Simulation summary

compound	space group	case	method	remark	result	experimental value
Fe$_{2}$Ir(100) surface	C2/m	12.5 Å thin film	r2SCAN	-	density of states within about 0.2 eV of the Fermi level 0.707 states/eV per atom; spin polarisation near the Fermi level -31.51 %; largest spin moment on one atom 3.192 μB	-
BaPtV$_{2}$O$_{8}$	P$\bar{3}$	absolute temperature 300 K	r2SCAN	-	cubic forces at classical thermal displacements percent of harmonic 15; four phonon percent of heat carrying phonons scattering 14; tunnelling percent of conductivity 11	-
Ca$_{4}$Hf$_{4}$O$_{11}$	Pm	-	HSE06 + spin-orbit coupling	-	undoped Seebeck coefficient (900 K) 128 μV/K	-
YMoB$_{4}$	Pbam	Y vacancy	r2SCAN with HSE06 band edges	further charges may be stable	transition level above valence band (-2/-3) 0.49 eV; transition level below conduction band (-2/-3) 0.03 eV	-
Nb$_{2}$Zn	P4$_{2}$/mnm	-	r2SCAN	-	width of hyperbolic range 0.00 eV; mean interband ε2 from 800 to 2500 nm 65	-
Sr2CaGa	I-4	-	r2SCAN	-	nearest neighbours (Ca–Ga) 3.22 Å; nearest neighbours (Sr–Ga) 3.30 Å	-
CsPb$_{3}$Cu$_{4}$Cl$_{12}$	R32	-	r2SCAN	-	Curie temperature 24 K	-
MgHf3N	Pm-3m	(110) surface	r2SCAN	-	work function 3.58 eV	-
a-Si$_{7}$As$_{31}$Sb$_{28}$Se$_{34}$ (at.%)	-	-	r2SCAN with HSE06's shift	a learned potential made the glass	refractive index at 1550 nm 4.025	-
Y$_{2}$MoO$_{3}$(SeO$_{3}$)$_{3}$	P$\bar{1}$	Y self-interstitial, in the growth environment that most promotes this defect	r2SCAN with HSE06 band edges	-	formation energy with Fermi level at valence band top (charge +3) -1.66 eV; formation energy with Fermi level at valence band top (charge +1) 2.35 eV; formation energy with Fermi level at valence band top (charge 0) 5.63 eV	-
Na2LiBi	P63/mmc	-	PBEsol	-	shear modulus (Hill average) 15.33 GPa; Young's modulus (Hill average) 36.92 GPa; elastic constant C11 47.24 GPa; elastic constant C12 11.43 GPa; elastic constant C13 6.95 GPa; elastic constant C33 42.97 GPa	-
Ni$_{3}$AlGa$_{2}$	P4/mmm	pressure: 2.5 GPa	PET-OMat-S (machine-learned potential)	-	volume 12.0 Å³/atom	-
bismuth cobaltite	Pnma	-	r2SCAN+U	-	elastic constant (C44) 54.5 GPa; elastic constant (C55) 68.9 GPa; elastic constant (C66) 98.5 GPa	-
Cs$_{3}$PdH$_{7}$	P4/mbm	-	r2SCAN shifted to the HSE06 gap	-	onset of direct absorption at 1 per μm 4.03 eV; theoretical onset above band gap 1.04 eV; onset of direct absorption at 10 per μm 4.72 eV; direct absorption at 589 nm 0.00 per μm; efficiency of an ideal solar cell 0.5 μm thick by direct absorption 0.8 %	-
tetragonal BiOCl	P4/nmm	-	BLYP+D3	-	formation energy -1.34 eV/atom	formation enthalpy = -366.9 kJ/mol (298.15 K)
cesium ferrate(VI)	Pnma	-	r2SCAN+U	-	volume 21.0 Å³/atom	-